| formula | symmetry | case | functional | result |
|---|---|---|---|---|
| CdCl2-type MnCl2 | - | u: 5.8, double counting: following, kelvin: 600 | PBEsol+DMFT at 600 K with U = 5.8 eV | relative DMFT spectral weight of the magnetic ions at the poorer gap edge (taken as 0 for no gap or a gap set by a wide band) 51 % |
| K2YScO4 | P2/c | - | DFT-HSE06 | calculated min. direct gap 5.45 eV |
| ThMg2 | No. 227 | - | PBEsol with the coupling to phonons | Sommerfeld constant γ 9.60 mJ/(mol K²) |
| U4Ga13 | No. 229 | - | DFT-PBE | volume 19.2 Å^3/atom |
| LiSrSb | Pnma | - | r2SCAN+rVV10 | minimum optical phonon frequency at q = 0 64 cm-1; highest Γ-point phonon frequency including LO–TO splitting 350 cm-1 |
| RaAuH2 | No. 127 | - | PBEsol with the coupling to phonons | Sommerfeld constant γ 4.72 mJ/(mol K²) |
| CdI2-type HfSe2 | - | two-dimensional structure, 4-layer-thick film | PBE+D3(BJ) | cleavage energy 0.48 J/m^2 |
| CaMoO3 | P-1 | element: Li | derived from the filling of voids (a learned potential's choice of filling) | Li insertion capacity 71 mAh/g |
| CoPS | No. 29 | - | DFT-r2SCAN | average sound velocity vm 5.68 km/s; fastest elastic wave speed in any crystal direction 8.81 km/s; lowest elastic wave velocity along any direction 4.75 km/s; acoustic impedance Z (polycrystal) 41.9 MRayl; minimum lattice thermal conductivity at 300 K (Cahill model) 1.39 W/(m·K) |
| Li2Ti2O5 | P2/m | - | DFT-r2SCAN | optical dielectric constant calculated with r2SCAN 4.82 |
| Hg3AsSe3SI | No. 186 | two-dimensional structure, 3-layer-thick film | PET-OMat-S+D3(BJ) (machine-learned potential) | cleavage energy 0.45 J/m^2 |
| Zr3Pd2CuGa3 | No. 189 | - | DFT-r2SCAN | formation energy per atom -0.66 eV atom⁻¹ |
| MoAlN2 | P3m1 | - | DFT (LDA) | near-Fermi-level density of states (DOS, window half-width ≈ 0.2 eV) 0.749 states/eV per atom; average Fermi velocity 2.328 10⁵ m/s |
| ZrCu3Si2 | No. 129 | - | DFT-r2SCAN | formation energy per atom -0.34 eV atom⁻¹ |
| K2BeSnTe4 | I-42m | no spin | DFT-r2SCAN | volume 32.8 Å^3/atom |
| Pb4PtO6 | R-3c | - | DFT-PBE | effective mass of electrons 0.40 m_e |